rhombohedral KRh(SeO₄)₂ (R3̄)
functional: r²SCAN
volume of the unit cell (hexagonal axes): 515.9 Å³
number of formula units Z: 3
volume per atom: 14.33 Å³

BaSbO3 (R-3)
functional: HISS+SOC
volume of the unit cell (hexagonal axes): 448.8 Å³
number of formula units Z: 6

Ta2O5 (Cm)
functional: SevenNet-0 (machine-learned potential)
volume of the unit cell: 555.8 Å³
number of atoms in the cell: 42

rhombohedral Cd₄Se₃Te (R3̄m)
functional: PET-MAD-S 1.6 (machine-learned potential)
volume of the unit cell (hexagonal axes): 580.8 Å³
number of formula units Z: 3
volume per atom: 24.20 Å³

orthorhombic Nb₂Mo₃Co₃ (Amm2)
functional: GGA-PBE
volume of the unit cell: 231.5 Å³
number of formula units Z: 2
volume per atom: 14.47 Å³

trigonal MgCd₂HgTe₄ (P3m1)
functional: PBEsol+D3
volume of the unit cell: 267.1 Å³
number of formula units Z: 1
volume per atom: 33.39 Å³

tetragonal USbBi (P4/nmm)
functional: r²SCAN
remark: doubtful: the cells may be in different spin or electronic states, so their differences needn't come from the stated change
volume of the unit cell (Z = 2): 177.0 Å³

tetragonal Mg₃Si₂ (P4/mbm)
functional: r²SCAN
volume of the unit cell (10 atoms): 190.2 Å³

TiSe2 (Pbcn)
functional: r²SCAN
volume of the unit cell: 265.4 Å³
number of formula units Z: 4
volume per atom: 22.12 Å³

triclinic BiB₂O₃F₃ (P1)
functional: HSE
volume of the unit cell: 123.3 Å³
number of atoms in the cell: 9
volume per atom: 13.70 Å³

orthorhombic Mg₂ZnAl (Amm2)
functional: GGA-PBEsol
volume of the unit cell (Z = 2): 148.5 Å³
volume per atom: 18.57 Å³

monoclinic Ti₈C₄N₃ (C2/m)
functional: r²SCAN
volume of the unit cell (Z = 2): 313.5 Å³
volume per atom: 10.45 Å³

tetragonal V₈GaSi₇As₈ (P4̄m2)
functional: r²SCAN
volume of the unit cell: 344.4 Å³
number of atoms in the cell: 24
volume per atom: 14.35 Å³

cubic Cu₃ZnO₄ (P4̄3m)
functional: HSE
volume of the unit cell: 91.85 Å³
number of atoms in the cell: 8

monoclinic Cd₃ZnTe₄ (Pm)
functional: PET-OMAD-S+D3(BJ) (machine-learned potential)
volume of the unit cell: 251.0 Å³
number of atoms in the cell: 8

tetragonal YC₂ (I4/mmm)
functional: GGA-PBEsol
volume of the unit cell (6 atoms): 80.76 Å³